We ran LAK on InCuPtTi (space group F-43m, cubic) and found that its unit cell volume is 263.6 Å³ and its number of atoms in the cell is 16.

We ran DFT (LDA) on B2 titanium monoaluminide (space group Pm-3m, cubic) and found that its unit cell volume is 30.42 Å³ and its number of atoms in the cell is 2.

We ran SevenNet-0+D3(BJ) (machine-learned potential) on magnesium sulphide (space group P6_3mc, hexagonal) and found that its unit cell volume (Z = 4) is 177.8 Å³.

When Ga3Mo (space group Pm-3m, cubic) is calculated with DFT-HSE06, the unit cell volume (Z = 1) is 61.91 Å³ and the volume per atom is 15.48 Å³.

We ran DFT-r2SCAN on Hf31WO64 (space group P-42m) and found that its unit cell volume (Z = 1) is 1062 Å³.

When Al3Fe4 (space group R-3m, rhombohedral) is calculated with DFT-r2SCAN, the unit cell volume (hexagonal axes, Z = 3) is 264.4 Å³.

We ran HSE06+D3 on ordered Al1.5In0.5Se5 (space group P1, triclinic) and found that its unit cell volume (14 atoms) is 372.8 Å³.

When layered MnLi2O3 (space group C2/m, monoclinic) is calculated with MACE-MPA-0+D3(BJ) (machine-learned potential), the unit cell volume is 202.8 Å³ and the number of atoms in the cell is 24.

We ran SevenNet-0 (machine-learned potential) on Co4GeSi3 (space group Pmc2_1, orthorhombic) and found that its unit cell volume is 193.3 Å³, its number of formula units Z is 2 and its volume per atom is 12.08 Å³.

When neodymium oxytelluride (space group P-3m1, trigonal) is calculated with DFT-PBE, the unit cell volume is 107.7 Å³ and the number of formula units Z is 1.

We ran DFT-PBE on ilmenite-type ZnSnO3 (space group R-3) and found that its unit cell volume (hexagonal axes) is 356.7 Å³ and its number of formula units Z is 6.

When RbNaS (space group P4/nmm) is calculated with PET-OMAD-S+D3(BJ) (machine-learned potential), the unit cell volume is 153.2 Å³ and the number of formula units Z is 2.

We ran r²SCAN+rVV10 on WNb4Se10 (space group R3m, rhombohedral) and found that its unit cell volume (hexagonal axes, Z = 3) is 982.5 Å³ and its volume per atom is 21.83 Å³.

When SnTiCu2O6 (space group Pmm2, orthorhombic) is calculated with rVV10 (remark: not the ground state), the unit cell volume is 124.0 Å³ and the number of atoms in the cell is 10.

When KFr2Cl3 (space group P-3m1, trigonal) is calculated with SG4, the unit cell volume is 479.2 Å³ and the number of atoms in the cell is 12.

We ran DFT-PBE on rock-salt SrS (space group Fm-3m) and found that its unit cell volume (Z = 4) is 222.9 Å³.

We ran PET-MAD-S 1.6 (machine-learned potential) on GaAu (space group P2_1/m, monoclinic) (remark: doubtful) and found that its unit cell volume (4 atoms) is 70.61 Å³.

We ran DFT-r2SCAN on PdMg2Li (space group Fm-3m, cubic) and found that its unit cell volume (Z = 4) is 268.0 Å³.

When Sc3B4 (space group Immm) is calculated with r²SCAN+rVV10, the unit cell volume is 166.5 Å³, the number of formula units Z is 2 and the volume per atom is 11.89 Å³.

We ran SevenNet-l3i5+D3(BJ) (machine-learned potential) on Ti2CoIrAs2 (space group P-4m2) and found that its unit cell volume is 95.71 Å³ and its number of formula units Z is 1.

We ran DFT-r2SCAN on zirconium orthogermanate (space group P2/c, monoclinic) and found that its unit cell volume is 124.3 Å³ and its number of formula units Z is 2.

We ran DFT-r2SCAN on ZrHfAs (space group Pnma, orthorhombic) and found that its unit cell volume (Z = 4) is 234.6 Å³ and its volume per atom is 19.55 Å³.

When NiMg2O3 (space group Immm, orthorhombic) is calculated with DFT-PBEsol, the unit cell volume (12 atoms) is 109.4 Å³.

We ran r²SCAN+rVV10 on SnMgCs2Br6 (space group Fm-3m, cubic) and found that its unit cell volume (Z = 4) is 1379 Å³ and its volume per atom is 34.47 Å³.

When tungsten monophosphide (space group I4_1md, tetragonal) is calculated with DFT-PBEsol, the unit cell volume (8 atoms) is 114.6 Å³.

We ran r²SCAN+rVV10 on HgAgKS2 (space group I-4m2, tetragonal) and found that its unit cell volume is 236.2 Å³, its number of formula units Z is 2 and its volume per atom is 23.62 Å³.

When Pb2CdSnTe4 (space group P4mm) is calculated with PET-OMAD-S (machine-learned potential), the unit cell volume is 249.9 Å³ and the number of formula units Z is 1.

We ran DFT-r2SCAN on Li5Cl2F3 (space group P4/nmm, tetragonal) and found that its unit cell volume is 246.2 Å³ and its number of atoms in the cell is 20.

When Mg2LiNTe (space group P4/mmm, tetragonal) is calculated with DFT-r2SCAN, the unit cell volume (5 atoms) is 79.55 Å³.

When CuPd2Al (space group Fm-3m, cubic) is calculated with DFT-PBEsol, the unit cell volume is 214.5 Å³ and the number of formula units Z is 4.

We ran DFT-PBEsol on Al4As3P (space group P-43m) and found that its unit cell volume (8 atoms) is 178.0 Å³.

We ran DFT-HSE06 on CaRaSe2 (space group R-3m, rhombohedral) and found that its unit cell volume (hexagonal axes, Z = 3) is 390.9 Å³.